In vacancy (V(In)) diffusion in hexagonal SrIn₃ (P6₃/mmc) (path: the easiest that leads in all three directions) was studied in r2SCAN on a learned potential's paths, where its 3D migration barrier equals 1.08 eV.
Tl diffusing interstitially in monoclinic TlHg₅Cl₁₁ (C2/m) (ion charge: 1, path: the easiest that leads in all three directions) was studied in r2SCAN+rVV10 on a learned potential's paths, where its 3D migration barrier equals 1.12 eV.
Within r2SCAN on a learned potential's paths, Ge vacancy (V(Ge)) diffusion in orthorhombic La₅Ge₆ (Cmmm) (path: the easiest that leads in all three directions) is found to have a 3D migration barrier of 3.57 eV.